Simulation summary

Ga4Se2Si [R3m, No. 160] was studied in DFT (PBE), where its cell volume V (hexagonal axes) equals 509.9 Å³ and its number of formula units Z equals 3.